Computed values

sodium tin arsenide NaSnAs (No. 186) by r2SCAN+D3(BJ) => heat of formation -0.4 eV per atom
Al11O15N (P1) by hybrid DFT (HSE06) => heat of formation -3.0 eV per atom
CaLa3Te4 (Cmmm) by r2SCAN+rVV10 => heat of formation -1.8 eV per atom
tungsten titanium nitride WTi3N4 (No. 35) by DFT (r2SCAN) => heat of formation -1.4 eV per atom
MnFeCo3Ni3 (Amm2) by DFT (PBEsol) => heat of formation 0.0 eV per atom
PtCuGaZn intermetallic (No. 216) by RPA@r2SCAN => heat of formation -0.4 eV per atom
cesium nickel chromium sulfide Cs2NiCrS4 (No. 70) by r2SCAN+rVV10 => heat of formation -1.0 eV per atom
copper titanium germanide CuTiGe (No. 139) by SevenNet-0 (machine-learned potential) => heat of formation -0.4 eV per atom